ordered Hf₀.₅Zr₀.₅O₂ in P2₁/c | DFT-HSE06 | theoretical direct band gap: 5.41 eV